Simulation summary

compound  space group  theory  result
AgNb  Cmmm  SCAN  unit cell volume (4 atoms) 69.71 Å³
Ru3OsSi4  Im-3m  PBEsol  conventional cell volume 198.4 Å³; number of atoms in the cell 16
Cu3LiO2  R-3m  PBE  unit cell volume (hexagonal axes) 238.0 Å³; number of atoms in the cell 18
GaMg2  Pnma  r²SCAN  unit cell volume (12 atoms) 236.3 Å³; volume per atom 19.69 Å³